Simulation summary

compound; symmetry; theory; result
MoMn3As3; C2/m; r2SCAN+rVV10; "largest site-resolved magnetic moment 3.86 Bohr magnetons; saturation magnetic polarisation Js 0.00 T; unsigned degree of spin polarisation at EF 3 %; energy gain of the FM state over the most stable alternative spin configuration -43 meV per magnetic atom"
CoCrZrO5; Cc; r2SCAN+U; "largest site-resolved magnetic moment 2.54 Bohr magnetons; saturation magnetic polarisation Js 0.66 T"